First-principles data

- As2S2Se (space group R-3m, #166): r2SCAN+D3(BJ) volume of the unit cell (hexagonal axes) 317.1 Å³, number of formula units Z 3
- Pb6SSe4Te (space group P3m1): HSE06 volume of the unit cell 356.0 Å³, number of formula units Z 1
- Sb4SSeTe4 (space group Pm): LDA unit-cell volume 287.0 Å³, number of formula units Z 1
- Cd4SSeTe2 (space group Cm, #8): vdW-DF3-opt2 cell volume V 497.9 Å³, number of formula units Z 2
- CaSnZnSb2 (space group Cmc21): PBEsol conventional cell volume (20 atoms) 529.6 Å³, volume per atom 26.48 Å³
- Mn3CoB2 (space group Fmm2, #42): HSE06 (remark: doubtful) unit cell volume (24 atoms) 250.5 Å³
- TiCu3LiTe4 (space group P-43m, #215): rev-vdW-DF2 cell volume (9 atoms) 229.5 Å³, volume per atom 25.50 Å³
- Cr2(TeO3)3 (space group P63/m): r2SCAN unit cell volume (Z = 2) 537.3 Å³
- AgGdGe (space group P-62m, #189): r2SCAN+rVV10 cell volume V 187.0 Å³, number of atoms in the cell 9
- Bi2ZnK2Cs2 (space group R-3m, #166): TPSSh unit-cell volume (hexagonal axes, 21 atoms) 1057 Å³, volume per atom 50.34 Å³
- alpha-cristobalite SiO2 (space group P41212): MACE-MPA-0 (machine-learned potential) cell volume V 186.1 Å³, number of atoms in the cell 12, volume per atom 15.51 Å³
- Mg2OS (space group I-42d, #122): MACE-MPA-0+D3(BJ) (machine-learned potential) unit cell volume 262.7 Å³, number of atoms in the cell 16